{"formula": "Y3Sc2Al2N7", "sg": "I4/mmm", "xc": "DFT (PBEsol)", "conventional cell volume (28 atoms) [Å³]": 337.9, "volume per atom [Å³]": 12.07}
{"formula": "PtGeO4", "sg": "I41md", "xc": "DFT (r2SCAN)", "unit cell volume [Å³]": 242.6, "number of atoms in the cell": 24}
{"formula": "LaPtSb", "sg": "P63mc", "xc": "DFT (r2SCAN)", "volume of the unit cell (Z = 2) [Å³]": 153.4}
{"formula": "Fe14AlSi", "sg": "P4/mmm", "xc": "DFT (r2SCAN)", "cell volume (Z = 1) [Å³]": 187.5, "volume per atom [Å³]": 11.72}
{"formula": "Hg4Cu", "sg": "I4/mmm", "xc": "PET-OMat-S (machine-learned potential)", "cell volume (Z = 2) [Å³]": 226.8}
{"formula": "RuSbS", "sg": "F-43m", "xc": "DFT (PBE)", "cell volume [Å³]": 1064, "number of atoms in the cell": 48}
{"formula": "Rb4CaU3S12", "sg": "Im-3m", "xc": "r2SCAN+rVV10", "unit cell volume (40 atoms) [Å³]": 1111}
{"formula": "γ-HMnO2", "xc": "DFT (PBEsol)", "volume of the conventional unit cell (Z = 4) [Å³]": 129.9}
{"formula": "Tl2MnVI6", "sg": "Fm-3m", "xc": "r2SCAN+rVV10", "unit cell volume [Å³]": 1437, "number of formula units Z": 4, "volume per atom [Å³]": 35.92}
{"formula": "Al3PAs2", "sg": "Imm2", "xc": "MACE-MPA-0 (machine-learned potential)", "unit cell volume (Z = 2) [Å³]": 269.1}
{"formula": "ZnGa4", "sg": "Ccce", "xc": "DFT (r2SCAN)", "remark": "doubtful", "unit cell volume (20 atoms) [Å³]": 369.2}
{"formula": "lithium niobate", "sg": "Cmcm", "xc": "SCAN", "unit cell volume (Z = 4) [Å³]": 282.3}
{"formula": "Sn2Si2CGe3", "sg": "Cm", "xc": "DFT (r2SCAN)", "unit cell volume (16 atoms) [Å³]": 343.6, "volume per atom [Å³]": 21.48}
{"formula": "SrZn2Sb2", "sg": "P-3m1", "xc": "DFT (r2SCAN)", "unit-cell volume (5 atoms) [Å³]": 136.3}
{"formula": "ZrTi2GeO8", "sg": "Cm", "xc": "rigid-ion Morse (force field)", "unit cell volume [Å³]": 284.8, "number of atoms in the cell": 24, "volume per atom [Å³]": 11.87}
{"formula": "K3Ce2ScS6", "sg": "C2/m", "xc": "r2SCAN+rVV10", "cell volume V (Z = 2) [Å³]": 629.3}
{"formula": "Cd4HgS2Te3", "sg": "Cm", "xc": "Stillinger-Weber (force field)", "cell volume [Å³]": 599.5, "number of formula units Z": 2}
{"formula": "BaScAs", "sg": "P4/nmm", "xc": "DFT (PBEsol)", "unit-cell volume [Å³]": 190.7, "number of atoms in the cell": 6}
{"formula": "Hf4O", "sg": "Pm-3m", "xc": "hybrid DFT (HSE06)", "cell volume [Å³]": 91.72, "number of atoms in the cell": 5, "volume per atom [Å³]": 18.34}
{"formula": "Sc2AsS", "sg": "R-3m", "xc": "HSE12s", "volume of the unit cell (hexagonal axes, 12 atoms) [Å³]": 227.3}
{"formula": "Ge8SbTe", "sg": "Cmc21", "xc": "r2SCAN+D4", "unit cell volume [Å³]": 2080, "number of formula units Z": 8}
{"formula": "CaZnSb2", "sg": "I4/mmm", "xc": "PET-OMAD-S (machine-learned potential)", "unit cell volume [Å³]": 392.8, "number of atoms in the cell": 16}
{"formula": "Be4SiN4", "sg": "P63mc", "xc": "DFT (r2SCAN)", "volume of the unit cell [Å³]": 135.2, "number of atoms in the cell": 18}
{"formula": "Ag5CoSn2", "sg": "Pmm2", "xc": "DFT (LDA)", "volume of the unit cell (Z = 1) [Å³]": 132.5, "volume per atom [Å³]": 16.56}
{"formula": "Li2Mn2N3", "sg": "C2/m", "xc": "DFT (r2SCAN)", "unit-cell volume (Z = 2) [Å³]": 147.3}
{"formula": "pyrite iron(II) disulfide", "sg": "Pa-3", "xc": "DFT (PBEsol)", "unit cell volume (12 atoms) [Å³]": 151.3}
{"formula": "ordered HgSe0.5Te0.5", "sg": "P-4m2", "xc": "MACE-MPA-0 (machine-learned potential)", "volume of the unit cell (4 atoms) [Å³]": 136.2}
{"formula": "Li2Mg7Zn3O11", "sg": "P4/mmm", "xc": "DFT (r2SCAN)", "unit cell volume (23 atoms) [Å³]": 222.2}
{"formula": "ZrNb2Pt", "sg": "Ama2", "xc": "DFT (r2SCAN)", "unit cell volume (16 atoms) [Å³]": 290.1}
{"formula": "PZO", "sg": "Amm2", "xc": "DFT (LDA)", "cell volume V (Z = 2) [Å³]": 141.1}
{"formula": "TiPd3", "sg": "I4/mmm", "xc": "DFT (r2SCAN)", "cell volume V [Å³]": 236.6, "number of atoms in the cell": 16}
{"formula": "ordered TiS1.5Se0.5", "sg": "P3m1", "xc": "PBE+D3(BJ)", "volume of the conventional unit cell [Å³]": 115.2, "number of atoms in the cell": 6}